Computed values

r2SCAN+SOC predicts that AgTeO₃ (space group P2₁/m, #11) has an intrinsic conductivity per unit relaxation time (σ/τ) along the best-conducting principal axis at T = 900 K of 0.00047 ×10¹⁸ per Ω m s, an undoped σ/τ along the second-best conducting axis at 900 K of 0.00033 ×10¹⁸ per Ω m s and an undoped σ/τ along the least conducting axis at 900 K of 0.00029 ×10¹⁸ per Ω m s.

SCAN+rVV10 gives Sn₂Hg₂ZnS₅ (space group I4̄m2, #119) (remark: doubtful: it includes the strain energy of another functional's geometry) a formation enthalpy of -0.30 eV atom⁻¹.

r²SCAN gives Ra₂ScO₃Cl (space group P4/nmm, #129) an E_above_hull of 0.0 meV atom⁻¹, a cohesion energy of 5.59 eV atom⁻¹, a density ρ of 6.89 g cm⁻³ and a formation enthalpy with spin-orbit coupling of -3.190 eV atom⁻¹.

r²SCAN predicts that CaAuZn (space group Pnma, #62) (remark: metallic, and in good metals electrons carry most of the heat) has a Pugh's ratio B/G of 3.82, a P-wave velocity VP of 3.38 km s⁻¹, a shear-wave speed cs of 1.49 km s⁻¹, an average elastic wave velocity vm of 1.68 km s⁻¹, a ΘD of 181 K and a minimal lattice thermal conductivity (k_min) of 0.46 W m-1 K-1.

GGA-PBEsol predicts that antifluorite lithium telluride (ε_biax = -0.5% in the (001) plane) (remark: without LO-TO splitting) has a top zone-centre optical mode of 310 1/cm.

r2SCAN+SOC predicts that CaCo₁₂B₆ (space group R3̄m, #166) has a net spin magnetization of 0.65 T.

r2SCAN+rVV10 gives BC20BrF14 (space group P-1) a NN C–F separation of 1.32 Å, a NN C–C separation of 1.37 Å, a NN B–C separation of 1.55 Å and a NN B–Br separation of 1.89 Å.

r2SCAN+rVV10 predicts that hexagonal Nb₅N₆(0001)/B2 YbIn(111) has an interface separation energy of 2.84 J/m2, a shortest interfacial contact distance of 2.40 Å and a CPD of 0.90 eV.